Sc$_3$MgIr$_4$ in R-3m was studied in r2SCAN meta-GGA, where its ε$_2$^inter(0.5 eV) equals 44, its ε$_2$^inter(0.75 eV) equals 15, its ε$_2$^inter(1 eV) equals 33, its ε$_2$^inter(1.25 eV) equals 31, its ε$_2$^inter(1.5 eV) equals 24 and its ε$_2$^inter(2 eV) equals 13.
AgBSe$_2$ in P2$_1$ was studied in r2SCAN meta-GGA, where its r2SCAN band gap without spin-orbit coupling equals 1.01 eV.
Experiment gives LaFeO3 (orthorhombic perovskite, Pnma) a saturation moment per atom of 0.0088 μB (single crystal, in a saturating field, weak ferromagnetic moment of canted antiferromagnet). rhombohedral lanthanum ferrite was studied in r2SCAN meta-GGA, where its net spin moment equals 0.99 Bohr magnetons per atom.
Within r2SCAN with spin–orbit coupling, Cs$_2$ReI$_5$Br in I4mm is found to have a Br orbital moment for magnetization along the c axis of 0.002 Bohr magnetons.
PdVF6 in P-1 was studied in r2SCAN+U, where its average vibrational frequency of the palladium atoms equals 156 cm^-1, its average vibrational frequency of the vanadium atoms equals 361 cm^-1 and its average vibrational frequency of the fluorine atoms equals 301 cm^-1.
tantalum trisulfide in P2$_1$/m was studied in r2SCAN+rVV10, where its centre-to-centre layer separation in the crystal equals 8.99 angstrom and its minimum interatomic separation between neighbouring layers equals 3.30 angstrom.
Within r2SCAN+rVV10, I4/mcm Mo5Si3(101) on P63/mmc Ti2AlC(0001) is found to have a work of separation per unit area of 4.57 J/m², a shortest distance across the interface of 2.41 angstrom and a contact potential difference of -0.11 eV.
Hf$_2$InN in P6$_3$/mmc was studied in r2SCAN meta-GGA, where its ε$_2$^inter(0.5 eV) equals 22, its ε$_2$^inter(0.75 eV) equals 25, its ε$_2$^inter(1 eV) equals 25, its ε$_2$^inter(1.25 eV) equals 25, its ε$_2$^inter(1.5 eV) equals 24 and its ε$_2$^inter(2 eV) equals 20.